First-principles data

crystal & symmetry & system & theory & work function Φ [eV] \\
\hline
ScPtGaAl & - & (110) film, about 12 Å thick (on the ordered crystal's own axes), with Zr for the outermost Sc & HSE06 hybrid DFT & 3.52 \\
Sc$_{4}$PdPt$_{2}$(01$\bar{1}$2) surface & No. 166 & outermost layer half a layer of Pd, subsurface 2 Sc & r2SCAN meta-GGA & 3.14 \\
Hf$_{5}$Ru$_{3}$(104) surface & No. 123 & - & r2SCAN meta-GGA & 4.42 \\
antiperovskite Yb$_{3}$SnO(100) surface & No. 221 & outermost layer YbSn, subsurface Yb$_{2}$O & r2SCAN meta-GGA & 3.31 \\